Simulation summary

When CaZrMn2Co2 intermetallic (space group Imm2) is calculated with PBEsol, the unit cell volume is 172.3 Å³ and the number of atoms in the cell is 12. When CaMg2Sb2 (space group P-3m1) is calculated with rev-vdW-DF2, the unit cell volume (Z = 1) is 145.3 Å³. We ran r²SCAN on francium silver fluoride (Fr2AgF8) (space group I4/mmm) and found that its unit cell volume is 425.7 Å³ and its number of formula units Z is 2. We ran r²SCAN on lanthanum silver zinc silicide (La3Ag2Zn2Si4) (space group Immm) and found that its unit cell volume (22 atoms) is 468.8 Å³ and its volume per atom is 21.31 Å³. We ran r²SCAN on Ag2Fe4Se2S5 (space group C2) and found that its unit cell volume (Z = 2) is 576.4 Å³ and its volume per atom is 22.17 Å³. We ran r²SCAN on barium hafnium sulfide (Ba5Hf2S11) (space group P-1) and found that its unit cell volume is 1001 Å³ and its number of formula units Z is 2. When ZrNbAlC (space group P-6m2) is calculated with LDA, the unit cell volume is 121.0 Å³ and the number of formula units Z is 2. We ran r²SCANh on aluminum niobium nitride (AlNbN2) (space group P63/mmc) and found that its unit cell volume is 75.04 Å³ and its number of formula units Z is 2.